Simulation summary

When PaFe3B (Pm-3m) is calculated with DFT (r2SCAN), the Drude plasma frequency is 3.55 eV, the vF,rms is 4.68 ×10⁵ m/s, the λ × ρ0 is 20.1 ×10⁻¹⁶ Ω m² and the transport spin polarization is -34 %. When orthorhombic CaPt2In5 (Immm) is calculated with DFT (r2SCAN), the CIELAB lightness L* is 83, the a* value is 1, the CIELAB yellow-blue coordinate b* is 3 and the C* is 3. When monoclinic Sr2TmTaO6 (P2_1/c) is calculated with DFT (r2SCAN) (remark: 4f levels left out), the slope of Eg versus pressure is 14.5 meV/GPa, the calculated derivative of the band gap with respect to ln V is -2.28 eV, the calculated change in the smallest direct energy gap per unit volumetric strain is -2.83 eV and the bulk modulus of elasticity is 157 GPa. When behoite (Be(OH)2) is calculated with DFT (r2SCAN), the specific isochoric heat capacity cv at T = 298 K is 1.30 J/g·K. When trilayer nickelate La4Ni3O8 is calculated with r2SCAN+U, the formation energy relative to the convex hull is 122 meV/atom and the density ρ is 6.87 g cm⁻³. When orthorhombic Na4Au2BiAs (Amm2) is calculated with DFT (r2SCAN), the calculated Eg (direct) is 0.60 eV and the calculated Eg (with SOC) is 0.36 eV. We ran vdW-DF2 on rhombohedral KBrCl2 (R-3m) and found that its wavenumber of the lowest-lying optical phonon at the Brillouin zone centre (negative if imaginary) is 62.38 cm-1. When cubic NbCo2Ag (Pm-3m) is calculated with DFT (PBEsol) (remark: doubtful: two programs disagree under PBEsol), the refractive index n (λ = 589 nm) is 3.528 and the k at 193 nm is 2.179. We ran r2SCAN+rVV10 and r2SCAN on PdSe6Br2 (P-1) and found that its strongest IR peak position is 94 cm-1, its IR intensity of the most intense mode is 45.9 km/mol, its summed IR intensity ΣI_IR is 268 km/mol and its maximum polar-mode LO frequency ωLO is 274 cm-1. We ran r2SCAN+rVV10 with HSE06 band edges on the TaON(11-1)/RbCaF3(100) interface and found that its Ev(film) - Ev(substrate) is 3.43 eV and its Ec(film) - Ec(substrate) is -2.21 eV. When Mn2GaSe4 (Fd-3m) is calculated with DFT (r2SCAN), the 400–700 nm absorption cross section per volume of a sphere in water in the small-particle limit is 9.2 μm²/μm³ and the 700–1350 nm absorption cross section per volume of a sphere in water in the small-particle limit is 12 μm²/μm³. When monoclinic Ba2Bi2O7 (C2/m) is calculated with HSE06+BSE, the binding energy E_bind of the lowest momentum-direct exciton is 1.162 eV, the lowest bright exciton energy is 1.763 eV and the onset of the high-absorption region (α ≥ 10/μm) is 1.757 eV.